compound  space group  case  functional  remark  WF [eV]  measured
Rb₂VCl₃F(100) slab  Immm  thickness t = 6.3 Å  DFT (PBEsol)  not the ground state  2.23  -
TaRuAs(100) slab  Pnma  -  r2SCAN meta-GGA  -  4.34  -
MgGaAl(116) slab  I4₁/amd  -  r2SCAN meta-GGA  -  3.80  -
CrSi(110) slab  P4/nmm  thickness t = 10.6 Å  SCAN+rVV10  -  4.69  CrSi (P213): work function 3.47 eV (298 K)